Simulation summary

| Compound | Symmetry | Functional | Result |
|---|---|---|---|
| Cu1 Rh1 Ti1 | Pnma, No. 62 | r²SCAN | electric field gradient V$_{zz}$ at Cu 1.72 ×10²¹ V/m²; quadrupole asymmetry parameter for copper 0.52; Cu quadrupolar coupling magnitude 9.15 MHz; maximum copper nuclear quadrupole resonance (NQR) frequency 4.78 MHz |
| Ag1 Au1 Sr1 | Pnma, No. 62 | r²SCAN | electric field gradient V$_{zz}$ at Sr -0.91 ×10²¹ V/m²; quadrupole asymmetry parameter for strontium 0.53; Sr quadrupolar coupling magnitude 6.73 MHz; maximum strontium nuclear quadrupole resonance (NQR) frequency 1.10 MHz; electric field gradient V$_{zz}$ at Ag 5.46 ×10²¹ V/m²; quadrupole asymmetry parameter for silver 0.26 |
| BaAgAu2Sn | I-4m2 | r²SCAN | electric field gradient V$_{zz}$ at Sn -10.5 ×10²¹ V/m²; quadrupole asymmetry parameter for tin 0.00 |
| Ca2Te2O7 | Cm | r²SCAN | electric field gradient V$_{zz}$ at Ca -3.08 ×10²¹ V/m²; quadrupole asymmetry parameter for calcium 0.43; Ca quadrupolar coupling magnitude 3.04 MHz; maximum calcium nuclear quadrupole resonance (NQR) frequency 0.639 MHz |
| PuMoB4 | Pbam | r²SCAN | electric field gradient V$_{zz}$ at Mo -3.61 ×10²¹ V/m²; quadrupole asymmetry parameter for molybdenum 0.39; Mo quadrupolar coupling magnitude 1.92 MHz; maximum molybdenum nuclear quadrupole resonance (NQR) frequency 0.560 MHz |
| HfNi5P4 | Immm | r²SCAN | electric field gradient V$_{zz}$ at Hf 9.15 ×10²¹ V/m²; quadrupole asymmetry parameter for hafnium 0.05; Hf quadrupolar coupling magnitude 745 MHz; maximum hafnium nuclear quadrupole resonance (NQR) frequency 160 MHz |
| YNiIr2B | P4/mmm | r²SCAN | electric field gradient V$_{zz}$ at B 0.55 ×10²¹ V/m²; quadrupole asymmetry parameter for boron 0.00; B quadrupolar coupling magnitude 0.537 MHz; maximum boron nuclear quadrupole resonance (NQR) frequency 0.269 MHz |
| Cs2TlYbF6 | Fm-3m | r²SCAN | electric field gradient V$_{zz}$ at Cs 0.37 ×10²¹ V/m²; quadrupole asymmetry parameter for cesium 0.00; Cs quadrupolar coupling magnitude 0.031 MHz; maximum cesium nuclear quadrupole resonance (NQR) frequency 0.007 MHz; electric field gradient V$_{zz}$ at Tl -1.14 ×10²¹ V/m²; quadrupole asymmetry parameter for thallium 0.00 |
| LaHg2 | P6/mmm | r²SCAN | electric field gradient V$_{zz}$ at La 6.22 ×10²¹ V/m²; quadrupole asymmetry parameter for lanthanum 0.00; La quadrupolar coupling magnitude 31.0 MHz; maximum lanthanum nuclear quadrupole resonance (NQR) frequency 6.64 MHz |
| Ni1 S2 Ti6 | P-62m, No. 189 | r²SCAN | electric field gradient V$_{zz}$ at Ni 3.59 ×10²¹ V/m²; quadrupole asymmetry parameter for nickel 0.00; Ni quadrupolar coupling magnitude 14.0 MHz; maximum nickel nuclear quadrupole resonance (NQR) frequency 7.02 MHz; electric field gradient V$_{zz}$ at S -1.35 ×10²¹ V/m²; quadrupole asymmetry parameter for sulfur 0.00 |
| 2H-Ge | - | r²SCAN | electric field gradient V$_{zz}$ at Ge 0.92 ×10²¹ V/m²; quadrupole asymmetry parameter for germanium 0.00; Ge quadrupolar coupling magnitude 4.37 MHz; maximum germanium nuclear quadrupole resonance (NQR) frequency 0.728 MHz |
| Ir1 Rh2 Ti1 | P4/mmm, No. 123 | r²SCAN | electric field gradient V$_{zz}$ at Ti 0.74 ×10²¹ V/m²; quadrupole asymmetry parameter for titanium 0.00; Ti quadrupolar coupling magnitude 4.39 MHz; maximum titanium nuclear quadrupole resonance (NQR) frequency 0.941 MHz; electric field gradient V$_{zz}$ at Rh -2.89 ×10²¹ V/m²; quadrupole asymmetry parameter for rhodium 0.25 |
| C2 Ge2 Sc3 Zr1 | P3m1, No. 156 | r²SCAN | electric field gradient V$_{zz}$ at Zr 1.21 ×10²¹ V/m²; quadrupole asymmetry parameter for zirconium 0.00; Zr quadrupolar coupling magnitude 5.13 MHz; maximum zirconium nuclear quadrupole resonance (NQR) frequency 1.54 MHz |
| I2 Se2 Sr3 | C2/m, No. 12 | r2SCAN+rVV10 | electric field gradient V$_{zz}$ at Se -1.10 ×10²¹ V/m²; quadrupole asymmetry parameter for selenium 0.22; electric field gradient V$_{zz}$ at I 7.61 ×10²¹ V/m²; quadrupole asymmetry parameter for iodine 0.66; I quadrupolar coupling magnitude 127 MHz; maximum iodine nuclear quadrupole resonance (NQR) frequency 35.4 MHz |
| SrRhO3 | Pnma | r²SCAN | electric field gradient V$_{zz}$ at Sr 4.77 ×10²¹ V/m²; quadrupole asymmetry parameter for strontium 0.85; Sr quadrupolar coupling magnitude 35.2 MHz; maximum strontium nuclear quadrupole resonance (NQR) frequency 5.50 MHz; electric field gradient V$_{zz}$ at Rh 5.61 ×10²¹ V/m²; quadrupole asymmetry parameter for rhodium 0.31 |
| pentahydroborite (CaB$_2$O(OH)$_6$·2H$_2$O) | - | r2SCAN+rVV10 | electric field gradient V$_{zz}$ at Ca -2.40 ×10²¹ V/m²; quadrupole asymmetry parameter for calcium 0.64; Ca quadrupolar coupling magnitude 2.37 MHz; maximum calcium nuclear quadrupole resonance (NQR) frequency 0.486 MHz |
| As5 Ba8 H1 | I-4, No. 82 | r2SCAN+rVV10 | electric field gradient V$_{zz}$ at H -0.036 ×10²¹ V/m²; quadrupole asymmetry parameter for hydrogen 0.00; H quadrupolar coupling magnitude 0.0025 MHz; maximum hydrogen nuclear quadrupole resonance (NQR) frequency 0.0018 MHz |
| Bi1 La3 Rh8 | R3m, No. 160 | r²SCAN | electric field gradient V$_{zz}$ at Bi -4.68 ×10²¹ V/m²; quadrupole asymmetry parameter for bismuth 0.00; Bi quadrupolar coupling magnitude 47.8 MHz; maximum bismuth nuclear quadrupole resonance (NQR) frequency 7.96 MHz |
| Nb1 Ru2 Ti1 | P4/mmm, No. 123 | r²SCAN | electric field gradient V$_{zz}$ at Ti -0.83 ×10²¹ V/m²; quadrupole asymmetry parameter for titanium 0.00; Ti quadrupolar coupling magnitude 4.96 MHz; maximum titanium nuclear quadrupole resonance (NQR) frequency 1.06 MHz; electric field gradient V$_{zz}$ at Nb 1.47 ×10²¹ V/m²; quadrupole asymmetry parameter for niobium 0.00 |
| B1 Co2 Hf1 Ru1 | P4/mmm, No. 123 | r²SCAN | electric field gradient V$_{zz}$ at Hf 9.83 ×10²¹ V/m²; quadrupole asymmetry parameter for hafnium 0.00; Hf quadrupolar coupling magnitude 801 MHz; maximum hafnium nuclear quadrupole resonance (NQR) frequency 172 MHz; electric field gradient V$_{zz}$ at Co -4.07 ×10²¹ V/m²; quadrupole asymmetry parameter for cobalt 0.17 |
| Al2 Cr3 Mn1 | P4mm, No. 99 | r²SCAN | electric field gradient V$_{zz}$ at Mn -0.53 ×10²¹ V/m²; quadrupole asymmetry parameter for manganese 0.00; Mn quadrupolar coupling magnitude 4.24 MHz; maximum manganese nuclear quadrupole resonance (NQR) frequency 1.27 MHz |
| As2 Cs1 Rh2 | I4/mmm, No. 139 | r²SCAN | electric field gradient V$_{zz}$ at As -6.48 ×10²¹ V/m²; quadrupole asymmetry parameter for arsenic 0.00; As quadrupolar coupling magnitude 48.7 MHz; maximum arsenic nuclear quadrupole resonance (NQR) frequency 24.4 MHz |
| CuInSe2 | P-4m2 | r2SCAN+rVV10 | electric field gradient V$_{zz}$ at Cu -0.51 ×10²¹ V/m²; quadrupole asymmetry parameter for copper 0.00; Cu quadrupolar coupling magnitude 2.72 MHz; maximum copper nuclear quadrupole resonance (NQR) frequency 1.36 MHz; electric field gradient V$_{zz}$ at In -0.71 ×10²¹ V/m²; quadrupole asymmetry parameter for indium 0.00 |
| NiRh4Pd | P4/mmm | r²SCAN | electric field gradient V$_{zz}$ at Ni -3.30 ×10²¹ V/m²; quadrupole asymmetry parameter for nickel 0.00; Ni quadrupolar coupling magnitude 12.9 MHz; maximum nickel nuclear quadrupole resonance (NQR) frequency 6.47 MHz; electric field gradient V$_{zz}$ at Pd 2.08 ×10²¹ V/m²; quadrupole asymmetry parameter for palladium 0.00 |